Calculated properties

Compound, Symmetry, Functional, Result
CaRh₃GaGe, P6̄m2, rev-vdW-DF2, unit-cell volume (6 atoms) 103.4 Å³; volume per atom 17.23 Å³
PbAu₂O₄, I4₁/a, DFT (PBEsol), unit-cell volume (Z = 4) 399.0 Å³
EuRhAsH, P4/nmm, r2SCAN meta-GGA, unit-cell volume 132.1 Å³; number of atoms in the cell 8
Ti3Ga4, Immm, DFT (PBEsol), unit-cell volume 216.3 Å³; number of formula units Z 2
SrSiSn₃, Fmm2, SOGGA11, unit-cell volume (Z = 4) 597.0 Å³
YSb5O14, Pnma, r2SCAN meta-GGA, unit-cell volume (Z = 4) 1182 Å³
Zn₂MoO₄(TeO₃), P2₁, r2SCAN meta-GGA, unit-cell volume (Z = 2) 312.0 Å³
CaMg₂Tb₂Mn₁₃, R3̄m, DFT (PBE), unit-cell volume (hexagonal axes) 841.3 Å³; number of atoms in the cell 54; volume per atom 15.58 Å³
In₃NPAs, Imm2, r2SCAN meta-GGA, unit-cell volume 272.4 Å³; number of atoms in the cell 12; volume per atom 22.70 Å³
GaB₅N₃P₃, Cm, r2SCAN meta-GGA, unit-cell volume (Z = 2) 237.3 Å³
Ca₂RuAl₃, P6₃/mmc, r2SCAN meta-GGA, unit-cell volume (Z = 2) 237.6 Å³
Y₂TaNbO₈, C222, DFT (PBE), unit-cell volume 359.2 Å³; number of formula units Z 2; volume per atom 14.97 Å³
Ta₆CN₅, Amm2, HSE06 hybrid DFT, unit-cell volume 273.1 Å³; number of formula units Z 2
YZr₄TiGe₄, P4/m, SevenNet-l3i5 (machine-learned potential), unit-cell volume (10 atoms) 199.9 Å³; volume per atom 19.99 Å³
CsRa2Cr2F11, I4/mmm, r²SCAN+U, unit-cell volume 577.9 Å³; number of atoms in the cell 32
Al₂Ge₂O₇, C2/m, DFT (PBEsol), unit-cell volume 237.2 Å³; number of formula units Z 2
MoPb2, I4/mmm, DFT (PBEsol), unit-cell volume (Z = 2) 129.1 Å³
LaY₅Te₄, R3̄m, r²SCAN+rVV10, "unit-cell volume (hexagonal axes, Z = 3) 939.6 Å³"
Ge₂Sc₂Se₅, P3̄m1, rev-vdW-DF2, unit-cell volume (Z = 1) 211.5 Å³; volume per atom 23.50 Å³
MnTh3Sb2N3, P4/nmm, r2SCAN meta-GGA, unit-cell volume (Z = 2) 398.5 Å³
FeCoNi, I4mm, MACE-MPA-0 (machine-learned potential), unit-cell volume 67.70 Å³; number of formula units Z 2; volume per atom 11.28 Å³
MgCo₂O₄, Cmcm, r2SCAN meta-GGA, unit-cell volume 238.6 Å³; number of formula units Z 4; volume per atom 8.520 Å³
MgTaRuIr, F4̄3m, DFT (PBEsol), unit-cell volume 239.1 Å³; number of formula units Z 4
RhCuAg₄, Pmmm, r2SCAN meta-GGA, unit-cell volume (Z = 1) 94.49 Å³
Ba₂AuS₂Br, R3̄m, r2SCAN meta-GGA, unit-cell volume (hexagonal axes) 681.8 Å³; number of atoms in the cell 18; volume per atom 37.88 Å³
HfNi4As4, Imm2, r²SCAN+rVV10, unit-cell volume 2079 Å³; number of formula units Z 16; volume per atom 14.44 Å³
BaPdCuAl₅, P4mm, r2SCAN meta-GGA, unit-cell volume 159.4 Å³; number of atoms in the cell 8
Sr₃As₄, Fdd2, r2SCAN meta-GGA, unit-cell volume 1612 Å³; number of formula units Z 8
Rh4NiAgZn6, I4/mmm, MACE-MPA-0 (machine-learned potential), unit-cell volume (24 atoms) 334.0 Å³
TaS₂, R3̄m, vdW-DF2, "unit-cell volume (hexagonal axes, Z = 3) 198.7 Å³; volume per atom 22.07 Å³"
C₁₆H₁₁ClN₂OS₂, P1̄, r²SCAN+rVV10, unit-cell volume 745.1 Å³; number of atoms in the cell 66
Ga₂CS, P3m1, DFT-LDA, unit-cell volume (4 atoms) 61.97 Å³; volume per atom 15.49 Å³